Calculated properties

DFT (r2SCAN) gives CsTl$_{2}$Cl$_{3}$ (cesium thallium chloride) (P-3m1, #164) a net spin moment of 0.0 μ_B/atom.

r2SCAN+rVV10 predicts that KCu$_{8}$Se$_{8}$ (potassium copper selenide) (Cmmm, #65) has a lowest of the three principal plasma energies of 1.04 eV and a middle principal plasma frequency normalised by the highest of 0.99.